First-principles data

Q: What does DFT (LDA) give for TaRu4Al3 [Im-3m] (compare: mixture)?
A: The LDA equilibrium volume is 13.48 Å³ per atom and the E_f (LDA) is -0.669 eV per atom.